Calculated properties

Cs₂TcI₆ in Fm-3m by r2SCAN+rVV10 => first-neighbor distance r(Tc–I) 2.75 Å, first-neighbor distance r(Cs–I) 4.03 Å
ordered TlI₀.₇₅Cl₀.₂₅ in Cm by hybrid DFT (HSE06) => calculated band-gap energy 2.54 eV
CrFePd₄ in P4/mmm by DFT (r2SCAN) => ⟨q_Bader⟩(Cr) 0.87 e, ⟨q_Bader⟩(Fe) 0.68 e, ⟨q_Bader⟩(Pd) -0.39 e
BaPd2F6 in I4/mmm by DFT (r2SCAN) => ⟨q_Bader⟩(Ba) 1.76 e, ⟨q_Bader⟩(Pd) 1.26 e, ⟨q_Bader⟩(F) -0.71 e
AgGaTeS in Cc, for T = 300 K by r2SCAN+rVV10 => cutoff frequency for 50% of the phonon heat transport in 100 nm grains 36 1/cm, cutoff frequency for 90% of the phonon heat transport in 100 nm grains 138 1/cm
LiIrGe in P4/nmm by DFT (r2SCAN) => ⟨ε_2^inter⟩ (800–2500 nm) 6.2
Y₄P₃Se in I4/mmm by DFT (r2SCAN) => intensity reflection coefficient at 450 nm 32 %, intensity reflection coefficient at 550 nm 30 %, intensity reflection coefficient at 633 nm 28 %, intensity reflection coefficient at 650 nm 28 %
C16H13N3O5 in P21 by DFT (r2SCAN) => r2SCAN gap without SOC 2.26 eV
In₅P₂As₂Sb in Cm by DFT (LDA) => calculated electronic gap between occupied and empty levels 0.060 eV
Cd4Hg2STe5 in P3m1 by DFT (r2SCAN) => a 4.570 Å, cell parameter along the c axis 22.34 Å, density 6.251 g/cm3, nearest-neighbor distance averaged over all atoms 2.767 Å, shortest S–X distance (X in the first shell) 2.540 Å, maximum first-shell S–neighbour separation r_max 2.709 Å
HfPdAg in Cmcm by DFT (r2SCAN) => intraband plasma frequency 4.43 eV, root mean square (RMS) electron velocity on the Fermi surface 6.63 ×10⁵ m/s, interconnect figure of merit ρλ 17.4 ×10⁻¹⁶ Ω m², lowest free-carrier plasma energy 3.96 eV, Drude plasma energy (maximum over directions) 4.75 eV, resistivity scaling figure of merit ρλ for the best axis 15.2 ×10⁻¹⁶ Ω m²
BaMg₂V₂O₈ in I4₁/acd by DFT (r2SCAN) => m_e* (DOS) 5.7 m₀, effective density of states in the conduction band at 300 K 3.4e+20 cm^-3, gap to the next-higher conduction band 0.00 eV, hole effective mass m_p* 9.6 m₀, density-of-states mass m_d* for holes 13 m₀, 300 K effective density of valence-band states N_V 1.1e+21 cm^-3